DFT results

[r2SCAN+rVV10] non-crystalline Se0.83Sb0.17 (remark: this method failed its lab check; its conductivities tend to be low): 300 K thermal diffusivity = 0.105 mm²/s
[r2SCAN+rVV10] non-crystalline Si0.57B0.24Al0.19Ox (remark: a learned potential made the glass; the cells have voids; this method failed its lab check; its conductivities tend to be low): 300 K thermal diffusivity = 0.487 mm²/s